According to PBEsol on HSE06 bands, CB electrons in ordered GaAs₀.₈₇₅P₀.₁₂₅ (F4̄3m, No. 216) has a DOS effective mass including valley degeneracy at 300 K of 0.075 m₀, an effective density of states (300 K) of 0.051 ×10¹⁹ per cm³, a model-predicted Seebeck coefficient α at a doping level of 1e18 cm⁻³ and T = 300 K of -140 μV K⁻¹, a PF_max (model, 300 K) of 23 μW/(cm K²), an electronic contribution to the dielectric constant of 11.0 and a total dielectric constant (electronic + ionic) of 13.0.